Calculated properties

V$_{5}$MnFe$_{4}$ in P4/mmm
functional: PBEsol+DMFT
linear specific heat coefficient γ: 124.9 mJ/(mol K²)

MgTiCu$_{4}$Al$_{2}$ in P4/mmm
functional: r²SCAN
hull distance: 28 meV per atom
cohesion energy: 3.91 eV per atom
density of states at the Fermi level: 0.26 per eV per atom
unrenormalised electronic heat capacity coefficient: 4.88 mJ/(mol K²)
density: 5.80 g/cc

t-ZrO$_{2}$, under 15 GPa pressure
functional: r²SCAN
standard entropy at 298.15 K: 47.61 J/(mol K)
measured: ZrO2 (α, P21/c) at ambient pressure: standard entropy 50.36 J/(mol K) (298 K)

Ra$_{2}$EuMoO$_{6}$ in Fm$\bar{3}$m
functional: r²SCAN
cohesion energy: 5.65 eV per atom
density of states at the Fermi level: 0.34 per eV per atom
unrenormalised electronic heat capacity coefficient: 7.9 mJ/(mol K²)
density: 8.31 g/cc
formation enthalpy with spin-orbit coupling: -2.871 eV per atom